orthorhombic Cu2GeSe3, +1% biaxial strain in (010), no Poisson relaxation by r2SCAN meta-GGA → lowest ω_opt(Γ) (< 0 if imaginary) 54.95 cm⁻¹
Zr4N3 (I4/mmm) by GGA-PBEsol → lowest ω_opt(Γ) (< 0 if imaginary) 179.3 cm⁻¹, phonon-limited basal-plane resistivity at 300 K 33.47 uOhm cm, phonon-limited resistivity along the c axis at 300 K 31.02 uOhm cm, EPC constant λ 0.541, mean free path of electrons at 300 K 5.112 nm
ε-SnAg3 (Pmmn), ε_[010] = +0.75%, uniaxial by GGA-PBEsol → lowest ω_opt(Γ) (< 0 if imaginary) 66.31 cm⁻¹
Pb2In7 (P-31m) by HSE06 hybrid DFT → lowest ω_opt(Γ) (< 0 if imaginary) 27.73 cm⁻¹
Sn3NO4F3 (R3), at 5 GPa by r2SCAN meta-GGA → lowest ω_opt(Γ) (< 0 if imaginary) 41.71 cm⁻¹
ScSbO4 (P2/c) by r2SCAN meta-GGA → lowest ω_opt(Γ) (< 0 if imaginary) 166.1 cm⁻¹, mean high-frequency relative permittivity 4.177, static refractive index n(0) averaged over directions 2.044
NiCs2H4 (I4/mmm) by GGA-PBEsol → lowest ω_opt(Γ) (< 0 if imaginary) 35.47 cm⁻¹, mean high-frequency relative permittivity 3.209, static refractive index n(0) averaged over directions 1.792
Lu2CuAu (Fm-3m) by PET-OMat-S (machine-learned potential) → lowest ω_opt(Γ) (< 0 if imaginary) 64.05 cm⁻¹
chalcopyrite InCuTe2, ε_[100] = -3%, uniaxial by PET-OMAD-S (machine-learned potential) → lowest ω_opt(Γ) (< 0 if imaginary) 45.29 cm⁻¹
GaCo2Sc3 (P4/mmm), ε_[001] = -1.2%, uniaxial by r2SCAN meta-GGA → lowest ω_opt(Γ) (< 0 if imaginary) 110.5 cm⁻¹
CuAgBa2As2 (P-6m2) by r2SCAN meta-GGA → lowest ω_opt(Γ) (< 0 if imaginary) 68.64 cm⁻¹
Li4HF3 (Pm-3m), shear strain of +2.25% between the [110] and [001] directions by GGA-PBEsol → lowest ω_opt(Γ) (< 0 if imaginary) 233.0 cm⁻¹, mean high-frequency relative permittivity 2.364, static refractive index n(0) averaged over directions 1.538
Ag3Fr2Cl5 (C2/m), lattice parameters set to Fr2Na3Cl5 values by r2SCAN meta-GGA → lowest ω_opt(Γ) (< 0 if imaginary) -46.79 cm⁻¹
PtSn2HfS8 (C2/m), (100)-plane biaxial strain: -3% by GGA-PBEsol → lowest ω_opt(Γ) (< 0 if imaginary) -70.32 cm⁻¹
AuPtPd2 (P4/mmm) by EAM (force field) → lowest ω_opt(Γ) (< 0 if imaginary) 63.54 cm⁻¹
FeNi2Ge (Fm-3m) by GGA-PBEsol → lowest ω_opt(Γ) (< 0 if imaginary) 149.7 cm⁻¹
GaCsRbF5 (Pmmm) by r2SCAN+D4 → lowest ω_opt(Γ) (< 0 if imaginary) 54.33 cm⁻¹, mean high-frequency relative permittivity 2.002, static refractive index n(0) averaged over directions 1.415
Mo2WTaAs4 (Amm2) by PET-OMat-S (machine-learned potential) → lowest ω_opt(Γ) (< 0 if imaginary) 79.78 cm⁻¹
IrMoTaTi (F-43m) by GGA-PBEsol → lowest ω_opt(Γ) (< 0 if imaginary) 162.5 cm⁻¹, EPC constant λ 0.168, mean free path of electrons at 300 K 22.25 nm
PtIrMoW (Pmmm) by SevenNet-l3i5 (machine-learned potential) → lowest ω_opt(Γ) (< 0 if imaginary) 70.31 cm⁻¹
ordered MgGa1.5Al0.5O4 (R3m) by r2SCAN meta-GGA → lowest ω_opt(Γ) (< 0 if imaginary) 126.8 cm⁻¹, average lattice thermal conductivity at 300 K 16.87 W m⁻¹ K⁻¹, κph(300 K) perpendicular to the c axis 16.84 W m⁻¹ K⁻¹, c-axis phonon thermal conductivity κph at T = 300 K 16.93 W m⁻¹ K⁻¹, average lattice thermal conductivity of the isotopically pure crystal at 300 K 17.01 W m⁻¹ K⁻¹
SrBa2Cl6 (P-62m) by GGA-PBEsol → lowest ω_opt(Γ) (< 0 if imaginary) 55.05 cm⁻¹, mean high-frequency relative permittivity 3.432, static refractive index n(0) averaged over directions 1.852, ne − no -0.033
CaPdAgZn (R3m) by GGA-PBEsol → lowest ω_opt(Γ) (< 0 if imaginary) 75.71 cm⁻¹, phonon-limited basal-plane resistivity at 300 K 6.728 uOhm cm, phonon-limited resistivity along the c axis at 300 K 17.40 uOhm cm, EPC constant λ 0.309, mean free path of electrons at 300 K 13.42 nm
V2ZrScSb2 (I4mm) by r2SCAN meta-GGA → lowest ω_opt(Γ) (< 0 if imaginary) 101.2 cm⁻¹
NbVO5 (P4/nmm), at 3 GPa by GGA-PBEsol → lowest ω_opt(Γ) (< 0 if imaginary) -68.38 cm⁻¹
PAt3 (R-3) by rev-vdW-DF2 → lowest ω_opt(Γ) (< 0 if imaginary) 33.34 cm⁻¹
AlCuPdIr (F-43m), +1% strain along the [110] axis, no transverse cell relaxation by HSE06 hybrid DFT → lowest ω_opt(Γ) (< 0 if imaginary) 154.0 cm⁻¹
Ge3Sn3Se2Te4 (C2/m) by r2SCAN meta-GGA → lowest ω_opt(Γ) (< 0 if imaginary) -49.90 cm⁻¹
YLaCd4 (F-43m), lattice parameters set to Mg4LaY values by r2SCAN meta-GGA → lowest ω_opt(Γ) (< 0 if imaginary) 51.35 cm⁻¹
Ti4MoN5 (I4/mmm) by GGA-PBEsol → lowest ω_opt(Γ) (< 0 if imaginary) -113.6 cm⁻¹
AlSrF6 (Fm-3m) by SevenNet-l3i5 (machine-learned potential) → lowest ω_opt(Γ) (< 0 if imaginary) -55.61 cm⁻¹
ordered CsLiTe0.75Se0.25 (I4mm) by PET-MAD-S 1.6 (machine-learned potential) → lowest ω_opt(Γ) (< 0 if imaginary) 45.54 cm⁻¹